Calculated properties

Task: estimate the r2SCAN+rVV10 result for trigonal CuAs₂Se [P3m1, no. 156].
Answer: E_exfol 48.1 meV Å⁻², energy cost per atom of exfoliating a layer 145 meV/atom, monolayer density of states at the Fermi level 0.49 per eV per atom, electrostatic potential step across the monolayer 1.60 eV and monolayer thickness between outermost atomic centers 4.41 angstrom

Task: estimate the r2SCAN+rVV10 result for Co2RhTa4Se12 [C2/m].
Answer: E_exfol 22.5 meV Å⁻², energy cost per atom of exfoliating a layer 72 meV/atom, monolayer density of states at the Fermi level 0.14 per eV per atom, monolayer WF 5.41 eV and monolayer thickness between outermost atomic centers 5.22 angstrom